Compound  Space group  Functional  Result
Pt2Sb  Aea2  r2SCAN  mean net atomic charge of Pt from Bader analysis -0.47 e; mean net atomic charge of Sb from Bader analysis 0.93 e
(011) weberite-type Y3TaO7 surface  C222_1  band alignment in G0W0 (on r2SCAN's bands)  IP (G0W0, most stable surface) 7.71 eV; surface G0W0 electron affinity 1.90 eV
Al1 I2 Pd5  I4/mmm  r2SCAN+rVV10  absolute value of the nuclear quadrupole coupling constant of iodine 364 MHz; highest ν_NQR(I) 109 MHz
Al1 O7 P2 Rb1  P-1  r2SCAN + SOC  spin-orbit-induced spin splitting in the valence band 0.00 meV; spin-splitting parameter α of the valence band 0.00 eV Å; conduction-electron spin splitting 0.00 meV; spin-splitting parameter α of the conduction band 0.00 eV Å
Mn5Pd6Au  Immm  r2SCAN  net spin moment 0.00 μB per atom
ScZr2Al2  P4/mbm  r2SCAN  ε″ (interband, 0.5 eV) 44; ε″ (interband, 0.75 eV) 32; ε″ (interband, 1 eV) 27; ε″ (interband, 1.25 eV) 25; ε″ (interband, 1.5 eV) 16; ε″ (interband, 2 eV) 12
Al1 Hf3 N1  Cmcm  r2SCAN  DOS at the Fermi level 0.46 per eV per atom
Cu2MgGeTe4  I-42m  r2SCAN  bulk modulus B 50 GPa